Calculations on monoclinic Ca4PCl5 (space group C2/m) with r2SCAN+rVV10 yield a n(P 3p) per atom summed over filled states of 5.1, a barycentre of the filled part of the P 3p band referenced to the valence band edge Ev of -0.87 eV, a n(Cl 3p) per atom summed over filled states of 5.8 and a barycentre of the filled part of the Cl 3p band referenced to the valence band edge Ev of -4.28 eV.